Q: What does r2SCAN give for Ir2VMg (space group P4/mmm)?
A: The max. NQR freq. (V) is 0.014 MHz.

Q: What does r2SCAN+U give for Cs2NaUBr6 (space group Fm-3m)?
A: The max. NQR freq. (Br) is 23.3 MHz.

Q: What does r2SCAN+U give for Sr2FeSnO6 (space group Fm-3m)?
A: The max. NQR freq. (O) is 2.11 MHz.